First-principles data

monoclinic Na₂Pd₂US₄ (C2/m, No. 12) was studied in DFT-r2SCAN, where its net magnetization equals 0.00 μB/atom.
Within r²SCAN+rVV10 shifted to the HSE06 gap, RbTaH$_{2}$Cl$_{8}$ (P$\bar{1}$) is found to have a n(0) of 1.80, an ion-clamped dielectric constant of 3.24, a refractive index at a wavelength of 589 nm of 1.86, an optical birefringence (λ → ∞) of 0.056, a birefringence (λ = 589 nm) of 0.059 and an Abbe number (ν$_{d}$) of 19.
Within HSE06 with spin–orbit coupling, In0.625Ga0.375As/AlAs0.6875Sb0.3125 on InP(001) is found to have a conduction band discontinuity ΔE$_{c}$ (positive if higher in AlAs$_{0.6875}$Sb$_{0.3125}$) of 0.858 eV, a valence band discontinuity ΔE$_{v}$ (positive if higher in In$_{0.625}$Ga$_{0.375}$As) of 0.129 eV, a calculated energy gap of In$_{0.625}$Ga$_{0.375}$As of 0.536 eV and a calculated energy gap of AlAs$_{0.6875}$Sb$_{0.3125}$ of 1.523 eV.
Pd$_{3}$PtGeSi$_{3}$ (P4mm) was studied in PET-MAD-S 1.6 (machine-learned potential), where its lowest Γ-point phonon frequency excluding acoustic modes (imaginary reported as negative) equals 18.08 cm⁻¹.
A15 Zr$_{3}$Sn was studied in DFT-r2SCAN, where its unscreened plasma energy of the conduction electrons equals 3.67 eV, its first (lowest) plasmon energy equals 16.25 eV, its −ε′/ε″ (633 nm) equals 0.26, its solar absorptance of an opaque sample equals 39 %, its T$_{lum}$ (film thickness 10 nm) equals 28 % and its average imaginary part of the interband relative permittivity (800–2500 nm) equals 44.
Within DFT-HSE06, RbHS$_{2}$O$_{7}$ (P2$_{1}$/c) is found to have a calculated minimum vertical gap between the valence and conduction bands of 7.48 eV and a calculated band gap with SOC of 7.48 eV.
NiPtGe2 (Pmn21) was studied in DFT-r2SCAN, where its interband imaginary permittivity ε″ at 3 eV equals 16 and its interband imaginary permittivity ε″ at 5 eV equals 11.
Within r²SCAN+rVV10, PbSb$_{2}$Te$_{4}$ (R$\bar{3}$m) is found to have a ratio of bulk to shear moduli (K/G) of 1.50, a longitudinal wave speed c$_{L}$ of 3.00 km s⁻¹, a transverse wave speed c$_{T}$ of 1.78 km s⁻¹, an average acoustic velocity of 1.98 km s⁻¹, a Debye temperature of 183 K and a minimum phonon thermal conductivity of 0.35 W m⁻¹ K⁻¹.
Within DFT-r2SCAN, ScPdAs (P2$_{1}$/m) is found to have a resistivity–mean free path product along the worst axis of 234 ×10⁻¹⁶ Ω m².
Within r²SCAN with spin–orbit coupling, Sb$_{2}$Te$_{2}$Se (R3m) is found to have a spin splitting ΔE$_{VB}$ of 39 meV, an α (VB spin splitting) of 1.4 eV Å, a spin splitting of the conduction band of 110 meV and a linear spin-splitting coefficient of the conduction band of 3.0 eV Å.
NbV2P (Cmcm) was studied in DFT-r2SCAN, where its V/N equals 14.0 Å3/atom.
Within DFT-r2SCAN, the (0 0 1) face of CaPtIn$_{2}$ (Cmcm) (terminated by In over CaPt) is found to have a work function φ of 4.11 eV.